Within GGA-PBE, ZrVSi4 (F222) is found to have a conventional cell volume of 355.9 Å³ and a number of formula units Z of 4.
GeBi2Se2Te2 (Imm2) was studied in DFT-LDA, where its cell volume (14 atoms) equals 419.6 Å³ and its volume per atom equals 29.97 Å³.
Within r2SCAN meta-GGA, Na2MgZrSeS3 (Pm) is found to have a unit-cell volume (8 atoms) of 166.2 Å³ and a volume per atom of 20.77 Å³.
ZnBiS (Pnma) was studied in PET-OMat-S (machine-learned potential), where its cell volume (Z = 4) equals 332.4 Å³.
whewellite (CaC2O4·H2O) was studied in r²SCAN+rVV10, where its unit-cell volume equals 852.0 Å³, its number of atoms in the cell equals 80 and its volume per atom equals 10.65 Å³.
Mg3NbAu4 (P4/mmm) was studied in r2SCAN meta-GGA, where its unit-cell volume equals 139.2 Å³, its number of formula units Z equals 1 and its volume per atom equals 17.40 Å³.
Within BEEF-vdW, ZnLaPtAu (R3m) is found to have a volume of the unit cell (hexagonal axes, 12 atoms) of 267.8 Å³.
Within MS2, CuPt-type InAlP2 is found to have a unit cell volume (hexagonal axes) of 274.8 Å³, a number of atoms in the cell of 12 and a volume per atom of 22.90 Å³.
CsBe4P3 (P4/mmm) was studied in PET-OMat-S (machine-learned potential), where its unit cell volume (Z = 1) equals 137.6 Å³.
Within r2SCAN meta-GGA, PaMnCoSi2 (P4/nmm) is found to have a unit-cell volume (Z = 2) of 151.7 Å³.
Within GGA-PBEsol, TlCuTiTe3 (P2_1/m) is found to have a conventional cell volume of 312.4 Å³, a number of atoms in the cell of 12 and a volume per atom of 26.03 Å³.
LaCuSi (P6_3/mmc) was studied in r2SCAN meta-GGA, where its unit cell volume (6 atoms) equals 129.1 Å³.